First-principles data

crystal; symmetry; system; lab value; functional; remark; result
Cd1 Hg3 S1 Se2 Te1; Cm; -; -; HSE12+SOC; -; "hole mass (harmonic mean over directions) 0.086 m_e; energy of mixing from CdHg3Se3Te and CdHg3S3Te in the R3m structure 2.520 meV/atom"
Cd3 Mg2 Se4 Te2 Zn1; Cm; -; -; HISS; -; "hole mass (harmonic mean over directions) 0.418 m_e; energy of mixing from MgZn2Se2Te and MgCd2Se2Te in the P3m1 structure 7.196 meV/atom"
Zr2HfS4Se2; Cm; -; -; r2SCAN+D3(BJ); doubtful; hole mass (harmonic mean over directions) 0.492 m_e
Ba1 O8 S1 Se1 Sr1; P3m1; -; -; DFT-r2SCAN; doubtful; hole mass (harmonic mean over directions) 2.824 m_e
Au2 Ba1 Se2 Sn1 Te2; C2; -; -; BEEF-vdW; -; hole mass (harmonic mean over directions) 0.852 m_e
Au2 In2 S1 Se3; Pm; -; -; PBEsol+D3(BJ); doubtful: it relaxed to a cell whose proportions differ from the given one's by over 8%; hole mass (harmonic mean over directions) 0.342 m_e
cadmium mercury magnesium sulfide (CdHg2MgS4); Cm; -; -; DFT-PBEsol; -; hole mass (harmonic mean over directions) 0.237 m_e
zinc-blende GaN; F-43m; ε = +1.6% along [110], all other strain components zero; unstrained GaN (hexagonal, P63mc): hole mass 0.6 m_e (298 K); mTASK; -; hole mass (harmonic mean over directions) 0.386 m_e
Br5 Cd2 Cl1 Sr1; Cm; -; -; DFT-r2SCAN; doubtful; hole mass (harmonic mean over directions) 2.636 m_e
Ta2SnO6; C2/c; -4.5% biaxial strain in the (010) plane; -; DFT-PBEsol; -; "hole mass (harmonic mean over directions) 0.913 m_e; energy relative to the unstrained cell 33.08 meV/atom; mean in-plane stress, positive in tension -9.402 GPa"
zinc cadmium telluride (Zn2Cd5Te7); Imm2; -; -; DFT-PBEsol; -; "hole mass (harmonic mean over directions) 0.162 m_e; shear modulus (Hill average) 16.32 GPa; Young's modulus (Hill average) 43.52 GPa; highest zone-centre vibration of the computed cell 182.9 cm⁻¹; Poisson's ratio (Hill average) 0.333; longitudinal speed of sound in a polycrystal 3.344 km/s"
Ge1 S4 Si1; P1; -; -; DFT-PBEsol; doubtful; hole mass (harmonic mean over directions) 1.109 m_e
rubidium cesium silver phosphide (RbCsAg4P2); I-4m2; -; -; DFT-r2SCAN; -; "hole mass (harmonic mean over directions) 0.402 m_e; highest zone-centre vibration of the computed cell 407.4 cm⁻¹"
La4 S1 Se5; Pm; -; -; DFT-r2SCAN; -; hole mass (harmonic mean over directions) 0.782 m_e
cesium thallium zinc phosphide (CsTlZn2P2); P-3m1; -; -; DFT (LDA); doubtful: the gap is so narrow that the bands may be inverted; hole mass (harmonic mean over directions) 0.366 m_e
potassium lithium indium selenide (KLiIn2Se4); I-4; -; -; HLE16; doubtful; hole mass (harmonic mean over directions) 1.470 m_e
tin platinum selenide (Sn2PtSe6); P-31m; -; -; vdW-DF2; -; hole mass (harmonic mean over directions) 0.310 m_e
B1 Ga3 P4; I-42m; -; -; GLLB-SC; -; hole mass (harmonic mean over directions) 0.278 m_e
cesium sodium platinum hydride (CsNaPtH2); R3m; -; -; DFT-r2SCAN; doubtful: two programs disagree under PBEsol; hole mass (harmonic mean over directions) 5.211 m_e
Sc3InGa2N6; P3m1; -; -; DFT-r2SCAN; -; hole mass (harmonic mean over directions) 0.517 m_e
thallium aluminum fluoride (TlAlF6); R-3; -; -; DFT-PBEsol; doubtful: two programs disagree under PBEsol; "hole mass (harmonic mean over directions) 2.805 m_e; Poisson's ratio (Hill average) 0.158"
Rb4Te3Se; Pm; -; -; DFT-PBEsol; -; "hole mass (harmonic mean over directions) 0.575 m_e; shear modulus (Hill average) 9.18 GPa; Young's modulus (Hill average) 22.87 GPa; median energy of the optical transitions 4.282 eV; Poisson's ratio (Hill average) 0.245"
yttrium hafnium zirconium oxide (Y4Hf2ZrO12); P1; -; -; r2SCAN+rVV10; doubtful; hole mass (harmonic mean over directions) 2.009 m_e
K4Pt2Te3Se; Cm; -; -; TASK; -; hole mass (harmonic mean over directions) 1.574 m_e
Al2 As3 Ga4 P3; Pm; ε = +3.6% along [100], all other strain components zero; -; r2SCAN+D3(BJ); -; hole mass (harmonic mean over directions) 0.200 m_e
Cd1 Cs4 H2 Sb2 Zn1; Pm; +1% strain applied along the [001] axis; -; DFT-PBEsol; doubtful; hole mass (harmonic mean over directions) 0.382 m_e
Al6Si5; R-3c; -; -; DFT-PBEsol; -; "hole mass (harmonic mean over directions) 0.343 m_e; shear modulus (Hill average) 43.03 GPa; Young's modulus (Hill average) 109.6 GPa; elastic constant C11 133.4 GPa; elastic constant C12 49.87 GPa; elastic constant C13 48.12 GPa"
Sn2BiScSe2S3; Cm; +3.6% biaxial strain in the (001) plane; -; DFT-PBEsol; -; "hole mass (harmonic mean over directions) 0.274 m_e; energy relative to the unstrained cell 20.52 meV/atom; mean in-plane stress, positive in tension 3.377 GPa"
As2 Ba1 Ca1 Cd2 Mg1 Sb2 Sr1; Cm; (1+1) SL; -; DFT-PBEsol; doubtful: the gap is so narrow that the bands may be inverted; hole mass (harmonic mean over directions) 0.158 m_e
Cs1 K1 Se1 Te1; P3m1; ε = +2.4% along [11-20], all other strain components zero; -; SCAN; -; hole mass (harmonic mean over directions) 1.886 m_e
C4H20B4F2N2O6; P-1; at 3 GPa; -; rev-vdW-DF2; doubtful; hole mass (harmonic mean over directions) 5.376 m_e
Cu1 La1 O1 Te1; P4/nmm; -; -; r2SCAN+D4; -; hole mass (harmonic mean over directions) 0.473 m_e